Task: estimate the MACE-MPA-0 (machine-learned potential) result for Bi2 O6 Ru1 Ti1 in R3̄, no. 148.
Answer: unit cell volume (hexagonal axes) 380.4 Å³ and number of atoms in the cell 30

Q: What does r²SCAN+rVV10 give for Cd1 Te1 in Pnma, no. 62?
A: The volume of the conventional unit cell is 263.9 Å³ and the number of formula units Z is 4.